Calculated properties

When monoclinic boron trisulfide is calculated with PET-OMATPES (a learned potential that was trained on r²SCAN), at its own relaxed structure and not DFT's, the unit cell volume is 844.8 Å³ and the number of atoms in the cell is 40. When Mo₅VCu₆AgO₂₄ (#1) is calculated with r²SCAN+U, the unit cell volume (Z = 1) is 517.6 Å³. We ran optB88-vdW on ordered Ge₀.₂Si₀.₈ (#166) and found that its unit cell volume (hexagonal axes, 30 atoms) is 631.3 Å³. We ran r²SCAN+rVV10 on Sr2SnC3 (Pmmm) and found that its cell volume is 123.7 Å³ and its number of formula units Z is 1. We ran vdW-DF2 on NbRb₂O₃F (#107) and found that its unit cell volume (Z = 2) is 245.9 Å³. We ran r²SCAN+rVV10 on TlAgNpCl6 (P-31c) and found that its volume of the unit cell (18 atoms) is 557.3 Å³. When Y2FeC2 (C2/m) is calculated with r2SCAN meta-GGA, the unit cell volume is 317.6 Å³ and the number of formula units Z is 4. We ran r2SCAN meta-GGA on cubic Laves phase Zn₂Mg and found that its unit cell volume is 385.0 Å³ and its number of formula units Z is 8. When Ni₂MgLi₂ (#166) is calculated with DFT (PBEsol), the cell volume (hexagonal axes, 15 atoms) is 190.1 Å³. We ran r2SCAN meta-GGA on AuNb₅Ti₆ (#71) and found that its conventional cell volume (24 atoms) is 413.5 Å³. When YIr3B2 (P6/mmm) is calculated with r²SCAN+rVV10, the conventional cell volume is 79.62 Å³ and the number of formula units Z is 1. We ran r2SCAN meta-GGA on InNiLa (#189) and found that its unit cell volume (Z = 3) is 201.2 Å³ and its volume per atom is 22.35 Å³.